Simulation summary

I-43d Cu15Si4(110) on F-43m HoAuSn(110) by r²SCAN+rVV10 -> shortest distance across 2.55 Å, interface dipole 0.44 eV
Al (100)/MgGeAs2 (110) stack by r²SCAN+rVV10 -> shortest distance across 2.44 Å, interface dipole -0.178 eV